Simulation summary

compound  symmetry  system  functional  highest power factor over relaxation time (300 K) [×10¹⁰ W/(m K² s)]  highest power factor over relaxation time (600 K) [×10¹⁰ W/(m K² s)]  highest power factor over relaxation time (900 K) [×10¹⁰ W/(m K² s)]
ordered Mg0.25Cd0.75Te  I-42m  conduction electrons  r2SCAN with spin–orbit coupling  1.4  3.8  7.0